Simulation summary

r2SCAN+U+rVV10 run on Tl2MnCrBr6 (space group I4/m) finished: net magnetic moment μ = 0.00 μB/atom
HSE06 run on Ga2Al2GeO8 (space group C2/m) finished: net magnetic moment μ = 0.00 μB/atom
r2SCAN+U run on Ba2Mg2MnF10 (space group C2/m) finished: net magnetic moment μ = 0.33 μB/atom
r2SCAN+SOC run on Ta2VFe2Co (space group C2/m) (remark: doubtful) finished: net magnetic moment μ = 0.83 μB/atom
r2SCAN+U run on SrAg2FeF8 (space group P2/m) finished: net magnetic moment μ = 0.00 μB/atom
r²SCAN run on WFe3Ni12 (space group P4/mmm) finished: net magnetic moment μ = 0.00 μB/atom
r²SCAN run on Mg4CdSe5 (space group Cmc21) finished: net magnetic moment μ = 0.00 μB/atom
r2SCAN+U run on Li4NiTaO6 (space group C2) finished: net magnetic moment μ = 0.00 μB/atom
r²SCAN run on NaMgScTeO6 (space group P21) finished: net magnetic moment μ = 0.00 μB/atom
r²SCAN run on IrPt (space group R-3m) finished: net magnetic moment μ = 0.00 μB/atom
TM run on Fe12Si3Ge (space group Pm-3m) finished: net magnetic moment μ = 1.24 μB/atom
r2SCAN+U run on K3NiOs2O9 (space group P-3m1) finished: net magnetic moment μ = 0.00 μB/atom